Ge2LaPt [Cmcm, orthorhombic] | r2SCAN+rVV10 | W_adh with MgO(001) (DFT, r²SCAN+rVV10): 0.79 J/m²